Simulation summary

Calculations on CsMgAlF₆ [F4̄3m, No. 216] with r2SCAN yield a volume of the conventional unit cell of 502.2 Å³ and a number of formula units Z of 4. Calculations on Sc2Be4C5 [C2/m] with r2SCAN yield a unit cell volume (22 atoms) of 202.2 Å³ and a volume per atom of 9.190 Å³. Calculations on Dy₅ZrS₈ [Immm, No. 71] with PBEsol yield a cell volume V of 629.7 Å³ and a number of atoms in the cell of 28. Calculations on selenium [C2/m, No. 12] with rVV10 yield a unit cell volume (16 atoms) of 469.1 Å³.